First-principles data

[r²SCAN] LaSeF (lanthanum fluoride selenide) (space group P-6m2): mean on-site interatomic force constant (IFC) for La = 141 N/m, mean on-site interatomic force constant (IFC) for Se = 84 N/m, mean on-site interatomic force constant (IFC) for F = 85 N/m
[r²SCAN] Ho2O2(SO4) (space group C2/c): mean on-site interatomic force constant (IFC) for Ho = 226 N/m, mean on-site interatomic force constant (IFC) for S = 1266 N/m, mean on-site interatomic force constant (IFC) for O = 316 N/m
[r²SCAN] BaGeTeO₆ (space group P312): mean on-site interatomic force constant (IFC) for Ba = 91 N/m, mean on-site interatomic force constant (IFC) for Ge = 424 N/m, mean on-site interatomic force constant (IFC) for Te = 765 N/m, mean on-site interatomic force constant (IFC) for O = 245 N/m
[r²SCAN+rVV10] NiMnFeS₃ (space group P2₁/m): mean on-site interatomic force constant (IFC) for Ni = 123 N/m, mean on-site interatomic force constant (IFC) for Mn = 110 N/m, mean on-site interatomic force constant (IFC) for Fe = 169 N/m, mean on-site interatomic force constant (IFC) for S = 123 N/m
[r²SCAN+rVV10] Mn(SeO₄)₂ (space group C2/m): mean on-site interatomic force constant (IFC) for Mn = 437 N/m, mean on-site interatomic force constant (IFC) for Se = 843 N/m, mean on-site interatomic force constant (IFC) for O = 268 N/m
[r²SCAN] Rb₂ThF₆ (space group P-62m): mean on-site interatomic force constant (IFC) for Rb = 47 N/m, mean on-site interatomic force constant (IFC) for Th = 359 N/m, mean on-site interatomic force constant (IFC) for F = 81 N/m
[r²SCAN] Cs4Pa3O10 (space group I4/mmm): mean on-site interatomic force constant (IFC) for Cs = 57 N/m, mean on-site interatomic force constant (IFC) for Pa = 385 N/m, mean on-site interatomic force constant (IFC) for O = 98 N/m
[r²SCAN+rVV10] K₂TiS₃ (space group C2/c): mean on-site interatomic force constant (IFC) for K = 31 N/m, mean on-site interatomic force constant (IFC) for Ti = 247 N/m, mean on-site interatomic force constant (IFC) for S = 114 N/m
[r²SCAN] MgZn2-type BaMg₂: mean on-site interatomic force constant (IFC) for Ba = 36 N/m, mean on-site interatomic force constant (IFC) for Mg = 34 N/m
[r²SCAN+rVV10] Tl2HgGeTe4 (space group I-42m): mean on-site interatomic force constant (IFC) for Tl = 21 N/m, mean on-site interatomic force constant (IFC) for Hg = 56 N/m, mean on-site interatomic force constant (IFC) for Ge = 149 N/m, mean on-site interatomic force constant (IFC) for Te = 75 N/m
[r²SCAN] Ba₂(CO₃)F₂ (space group Pbcn): mean on-site interatomic force constant (IFC) for Ba = 111 N/m, mean on-site interatomic force constant (IFC) for C = 864 N/m, mean on-site interatomic force constant (IFC) for O = 361 N/m, mean on-site interatomic force constant (IFC) for F = 60 N/m
[r²SCAN] EuCuTeO6 (space group P-31c): mean on-site interatomic force constant (IFC) for Eu = 154 N/m, mean on-site interatomic force constant (IFC) for Cu = 317 N/m, mean on-site interatomic force constant (IFC) for Te = 685 N/m, mean on-site interatomic force constant (IFC) for O = 213 N/m